yttrium orthoaluminate (YAlO₃) in R3̄c, rhombohedral was studied in r²SCAN, where its cell volume (hexagonal axes) equals 302.9 Å³ and its number of formula units Z equals 6. Cs2Ca2PAs in P4mm was studied in r²SCAN, where its unit cell volume equals 216.8 Å³, its number of formula units Z equals 1 and its volume per atom equals 36.14 Å³. In₂ZnCu₄Mn in P4/mmm, tetragonal was studied in PBEsol, where its unit cell volume (8 atoms) equals 113.7 Å³ and its volume per atom equals 14.21 Å³. magnesium metagermanate (MgGeO₃) in Cm, monoclinic was studied in SevenNet-0 (machine-learned potential), where its volume of the unit cell (20 atoms) equals 225.4 Å³ and its volume per atom equals 11.27 Å³. GaIn₃Te₂Se₂ in Pm, monoclinic was studied in MACE-MPA-0+D3(BJ) (machine-learned potential), where its conventional cell volume equals 498.3 Å³, its number of formula units Z equals 2 and its volume per atom equals 31.14 Å³. Ag₃RhSr₄ in R3̄m, rhombohedral was studied in PET-MAD-S 1.6 (machine-learned potential), where its volume of the unit cell (hexagonal axes) equals 660.8 Å³ and its number of atoms in the cell equals 24. Al₆AgNi₃ in P3̄m1, trigonal was studied in MACE-MPA-0 (machine-learned potential), where its conventional cell volume (Z = 2) equals 296.7 Å³. Ga₂Ba in Fd3̄m, cubic was studied in LAK, where its cell volume V (24 atoms) equals 638.5 Å³. Cu₆Mg₂C in Fm3̄m, cubic was studied in SCAN, where its unit-cell volume equals 435.0 Å³ and its number of atoms in the cell equals 36. Within PET-OMAD-S (machine-learned potential), CdZnO₂ in Cm, monoclinic is found to have a cell volume of 220.9 Å³, a number of formula units Z of 4 and a volume per atom of 13.81 Å³. Y₂LuN₃ in Immm, orthorhombic was studied in MACE-MPA-0 (machine-learned potential), where its conventional cell volume (12 atoms) equals 172.6 Å³. Fe2O(AsO4) in C2/c was studied in PBE0, where its unit cell volume (Z = 4) equals 384.6 Å³ and its volume per atom equals 12.02 Å³. Within vdW-DF3-opt2, Mg2PtTe2I4 in P-3m1 is found to have a unit cell volume of 283.3 Å³ and a number of formula units Z of 1. Within PBEsol, NaNCS in R3m, rhombohedral is found to have a cell volume V (hexagonal axes, 12 atoms) of 234.4 Å³. TaSnSe4 in P-3m1 was studied in PBE+D3(BJ), where its cell volume V equals 140.0 Å³ and its number of atoms in the cell equals 6. CuGeP2 in Pmm2 was studied in r²SCAN, where its unit-cell volume (4 atoms) equals 73.82 Å³ and its volume per atom equals 18.46 Å³.